Calculated properties

Task: estimate the r²SCAN+rVV10 result for C16H12Cl2CoN8 (#2).
Answer: TMF 3.4 K, TCW 3.4 K and magnon bandwidth 1.2 meV

Task: estimate the r²SCAN result for Pt12Ca2Ge7 (#147).
Answer: plasma energy 2.69 eV, r.m.s. Fermi speed 3.44 ×10⁵ m/s, figure of merit ρ0λ 26.5 ×10⁻¹⁶ Ω m², min. plasma freq. 2.45 eV, highest plasma frequency ωp in any direction 3.12 eV and ρ0λ along the best axis 21.1 ×10⁻¹⁶ Ω m²

Task: estimate the HSE06 + spin-orbit coupling result for electrons in TaSbF10 (P-1).
Answer: S at carrier concentration 1e+18 cm⁻³ and T = 300 K -524 uV/K, S at carrier concentration 1e+19 cm⁻³ and T = 300 K -328 uV/K, S at carrier concentration 1e+20 cm⁻³ and T = 300 K -148 uV/K and S at carrier concentration 1e+21 cm⁻³ and T = 300 K -27 uV/K

Q: What does r²SCAN give for InCd3Y4 (#166)?
A: The cell volume per atom is 26 Å³ per atom.

Task: estimate the DD-PBE0 result for Al3As2Sb (#119) (under biaxial strain of +2.25% in the (110) plane).
Answer: computed direct gap Eg,dir 1.437 eV

Task: estimate the r²SCAN result for CoRu3Ga4 (P4/mmm).
Answer: electronic DOS at the Fermi energy 0.75 per eV per atom

Task: estimate the r²SCAN+U result for Pd4Cu3SrO12 (#204).
Answer: N_4d(EF) of Sr in states/(eV·Sr atom) 0.012, N_3d(EF) of Cu in states/(eV·Cu atom) 0.14, N_4d(EF) of Pd in states/(eV·Pd atom) 0.094 and N_2p(EF) of O in states/(eV·O atom) 0.13

Q: What does r²SCAN give for Rh2MnMg (#123) (remark: metallic, and in good metals electrons carry most of the heat)?
A: The K/G is 1.97, the longitudinal wave speed cL is 5.47 km s⁻¹, the speed of sound (transverse waves) is 3.01 km s⁻¹, the average acoustic velocity is 3.36 km s⁻¹, the θD is 412 K and the minimum phonon thermal conductivity is 1.1 W/m-K.